Calculations on trigonal Mg3Au2 (space group P-3m1) with r2SCAN meta-GGA yield a formation energy relative to the convex hull of 12 meV atom⁻¹, a cohesion energy of 2.94 eV atom⁻¹, an electronic density of states at the Fermi level N(EF) of 0.40 per eV per atom, a γ_bare of 4.65 mJ/(mol K²), a ρ of 7.77 g/cm^3 and a formation energy with SOC of -0.563 eV atom⁻¹.